DFT results

[r2SCAN+U+rVV10] MnSeO4·5H2O (P-1): total spin moment = 5.00 μB/formula unit
[hybrid DFT (HSE06)] LuAgCu4S4 (P2_1/c): total spin moment = 0.00 μB/formula unit
[DFT (r2SCAN)] Ta5FeRu6 (Immm): total spin moment = 0.00 μB/formula unit
[r2SCAN+U] V2Tc2O9 (Immm): total spin moment = 0.00 μB/formula unit